tetragonal Sc-Ti-Co compound Sc4TiCo5 (space group P4/mmm, No. 123)
functional: PBEsol+DMFT at 600 K with a fixed double counting, paramagnetic
energy gap from paramagnetic DMFT: 0.0 eV
m*/m_band (DMFT): 1.55
coefficient of the T-linear electronic heat capacity per formula unit in DMFT: 27.4 mJ/(mol K²)
maximum instantaneous local moment along a single axis (DMFT): 1.61 μ_B
long-time μ_loc (DMFT): 0.33 μ_B